Simulation summary

With AM05, we obtain for a neutral Tiᵢ center in hexagonal Ti₄C₂AsP (P6̄m2) (32-atom cell, from the pure elements) (remark: doubtful: it includes the strain energy of another functional's geometry) a ΔE_f of 2.78 eV.
With r2SCAN meta-GGA, we obtain for a neutral V_La center (next to 8 La and 4 Mg) in tetragonal MgLa₂Y (P4mm) (32-atom cell, from the pure elements) a ΔE_f of 1.41 eV.
Calculations on a neutral V_Cu center in rhombohedral Pt₂CuZn (R3̄m) (36-atom cell, from the pure elements) with r2SCAN meta-GGA yield a ΔE_f of 0.91 eV.
With HSE06 hybrid DFT, we obtain for a neutral Cd_Hg center in monoclinic Cd₂HgSeTe₂ (Cm) (36-atom cell, from the pure elements) (remark: doubtful: it includes the strain energy of another functional's geometry) a ΔE_f of -0.71 eV.
With r2SCAN meta-GGA, we obtain for a neutral V_S center in monoclinic Y₆Ge₃SeS₂ (C2/m) (S-rich) a ΔE_f of 5.17 eV.
Calculations on a neutral V_Ga center in beta-GaSe (Ga-rich) with r2SCAN+rVV10 yield a ΔE_f of 2.58 eV.
With r2SCAN+U, we obtain for a neutral V_Zn center in franklinite (ZnFe₂O₄) (Zn-rich) a ΔE_f of 5.79 eV.
Calculations on a neutral V_O center in rhombohedral Sr₆CaZr(BO₃)₆ (R3̄) (site 18f at 0.04 0.87 0.15, O-rich) with r2SCAN meta-GGA yield a ΔE_f of 6.53 eV.
With HSE06 hybrid DFT, we obtain for a neutral V_Ni center in cubic TaNi₃ (Pm3̄n) (32-atom cell, Ni-rich) (remark: doubtful: it includes the strain energy of another functional's geometry) a ΔE_f of 1.43 eV.
With DFT-LDA, we obtain for a neutral V_Co center in tetragonal FeCo₂S₄ (I4₁/amd) (28-atom cell, from the pure elements) (remark: doubtful: it includes the strain energy of another functional's geometry) a ΔE_f of 1.90 eV.
Calculations on a neutral V_In center in monoclinic In₆S₇ (P2₁/m) (site 2e at 0.47 0.25 0.78, In-rich) with r2SCAN meta-GGA yield a ΔE_f of 0.42 eV.
Calculations on a neutral V_Se center in tetragonal Li₂SrSiSe₄ (I4̄2m) (Se-rich) with r2SCAN meta-GGA yield a ΔE_f of 2.99 eV.
Calculations on a neutral V_Sr center in monoclinic SrS₂ (C2/c) (24-atom cell, Sr-rich) with r2SCAN meta-GGA yield a ΔE_f of 6.97 eV.
With r2SCAN meta-GGA, we obtain for a neutral Sc_In center (site 3 of 3) in monoclinic ScIn₆GaN₈ (C2/m) (32-atom cell, from the pure elements) a ΔE_f of -4.37 eV.
Calculations on a neutral Pd_Pt center (site 3 of 5) in tetragonal Pt₁₂Pd₃Ga (P4/mmm) (32-atom cell, from the pure elements) with GGA-PBEsol yield a ΔE_f of -0.02 eV.
Calculations on a neutral V_N center in orthorhombic Ca₃AsN (N-rich) with r2SCAN meta-GGA yield a ΔE_f of 3.71 eV.